Calculated properties

HSE run on Ba1 Se4 Si1 Sn1 (P2_1/m), (100) facet, terminated by 2 Se over Si, from the bulk band edges finished: surface electron affinity χ = 3.20 eV
HSE run on Ba2 O6 Te1 Zn1 (R-3m), (0001) facet, terminated by a half-occupied layer of Zn over Ba, from the bulk band edges finished: surface electron affinity χ = 1.82 eV
HSE run on BaLa2S4 (Pnma), (100) surface, ending in Ba over S, from the bulk band edges finished: surface electron affinity χ = 2.06 eV
HSE run on Ga1 O4 V1 (Cmcm), (011) facet, terminated by 3 O over O, from the bulk band edges finished: surface electron affinity χ = 4.71 eV
r²SCAN run on Al1 C4 Li1 N8 Sr2 (C2/c), (11-1) facet, terminated by LiAl over 3 N, from the bulk band edges finished: surface electron affinity χ = 2.62 eV
HSE03 run on Ba2ThAg2Se5 (C2/m), (100) surface, 6.3 Å film finished: surface electron affinity χ = 3.12 eV
HSEsol run on Cl1 Cs1 F6 (R-3m), (11-20) facet, 14.3 Å film finished: surface electron affinity χ = 4.50 eV
r²SCAN run on rutile TiO2, (110) facet, terminated by O over Ti2O2, from the bulk band edges finished: surface electron affinity χ = 5.32 eV [expt.: TiO2 (rutile, P42/mnm): surface electron affinity 3.9 eV (approximate)]